Ba2ZnSe3 [Pnma, orthorhombic] by r2SCAN+U, scaled to measurement => energy of Mn²⁺'s emission from r2SCAN+U 2.26 eV
AuCoS2 [R-3m, rhombohedral] by CAM-B3LYP => calculated smallest direct gap 5.238 eV